Crystal & Space group & System & Functional & Remark & Result \\
\hline
CuAu₅ & Cmmm & - & r2SCAN meta-GGA & - & total DOS at the Fermi energy calculated with SOC 0.29 per eV per atom \\
AcMnAsO₆ & P312 & - & r2SCAN+U & - & energy above the convex hull 41 meV/atom; crystallographic density Dx 6.52 g/cc; ΔEf with SOC -2.400 eV/atom \\
KZnAs & P6₃/mmc & (0001) surface plane & r2SCAN meta-GGA & may be polar & surface energy per unit area 0.85 J/m^2 \\
Zr₂InC MAX phase & - & - & r2SCAN+D3 & - & heat of formation -0.84 eV/atom \\
ScB₂ contact to InAs(001) & - & - & r2SCAN meta-GGA & - & specific interfacial energy 0.91 J/m^2 \\
beta-cristobalite SiO₂ & I4̄2d & under uniaxial strain of -1% in the [110] direction & r2SCAN+rVV10 & - & strain energy Es 0.491 meV/atom; σ (uniaxial, tension positive) -0.471 GPa \\
Ca3Pd4Al2 & C2/m & - & r2SCAN meta-GGA & - & L* 81; redness (a*) 2; CIE b* 12; CIELAB chroma C* 12 \\
TlPH₂Se₂ & C2/m & - & HSE06 hybrid DFT & - & calculated band gap energy Eg of the free-standing monolayer 2.60 eV \\
RbBe₂(BO₃)F₂ & R3̄c & holes & r2SCAN+SOC & - & (PF/τ)_max (300 K) 14 ×10¹⁰ W/(m K² s); (PF/τ)_max (600 K) 21 ×10¹⁰ W/(m K² s); (PF/τ)_max (900 K) 24 ×10¹⁰ W/(m K² s) \\
O1-NiO2 & P-3m1 & (0001) surface, ending in O over Ni & r2SCAN+U+rVV10 & - & surface energy per unit area 0.20 J/m^2 \\
Ba₃Mo₂O₉ & R3̄c & - & r2SCAN meta-GGA & - & mean force-constant self-term for Ba 84 N/m; mean force-constant self-term for Mo 696 N/m; mean force-constant self-term for O 205 N/m \\
BaZnGe & P63/mmc & +1.6% biaxial strain in the (0001) plane & r2SCAN meta-GGA & without LO-TO splitting & maximum zone-center phonon frequency (no LO-TO splitting) 178 1/cm \\